Computed values

ThO2 (111) [Fm-3m]/Rb2Te (111) [Fm-3m] stack | r2SCAN+rVV10 with HSE06 band edges | hole barrier from ThO2 into Rb2Te -2.45 eV | electron barrier from Rb2Te into ThO2 1.06 eV
Cs3La2NpTe6 [C2/m] | r2SCAN+rVV10 | principal component of the electric field gradient at the lanthanum site 2.23 ×10²¹ V/m² | asymmetry parameter of the electric field gradient at La 0.13 | magnitude of e²qQ/h at the La site 11.1 MHz | frequency of the uppermost La NQR line 2.38 MHz
Sr2F2ClBr [P4mm] | PBEsol | stiffness matrix element C33 55.31 GPa | stiffness matrix element C44 26.32 GPa | polycrystalline Poisson's ratio ν (Hill average) 0.288 | longitudinal wave velocity of the polycrystalline aggregate 4.225 km/s | aggregate shear-wave velocity VS 2.304 km/s | elastic Debye temperature θD 280.2 K
GdBrCl [P63mc], (10-15) facet | r2SCAN+rVV10 (remark: may be polar) | surface energy per unit area 0.47 J/m2